First-principles data

| formula | symmetry | functional | remark | total spin moment [μB per formula unit] |
|---|---|---|---|---|
| ScMg2Zn | F-43m | r2SCAN meta-GGA | - | 0.00 |
| Ca3MnReO7 | I4mm | revPBE | doubtful; another spin order may be lower | 3.23 |
| BaPoO3 | P6_3mc | r2SCAN meta-GGA | - | 0.00 |
| ScTiGe | P4/nmm | r2SCAN meta-GGA | - | 0.00 |
| V2Ni10AsP | I4/mmm | HSE12 | another spin order may be lower | 4.18 |
| Hf2Ga | I4/mcm | r2SCAN meta-GGA | - | 0.00 |
| Ca2Ru3O8 | C2/m | HSE06 hybrid DFT | doubtful: the cell isn't fully relaxed; other calculations of this phase find no net moment | 4.00 |
| Ca3Bi2Cl12 | P312 | r2SCAN+rVV10 | - | 0.00 |
| CoNi2Cu | Pmm2 | DFT (PBEsol) | another spin order may be lower | 2.72 |
| ReAlSi | Fdd2 | r2SCAN meta-GGA | - | 0.00 |
| HfOsBe | Pnma | r2SCAN meta-GGA | - | 0.00 |
| LiGaI3 | P2_1/m | r2SCAN+rVV10 | - | 0.00 |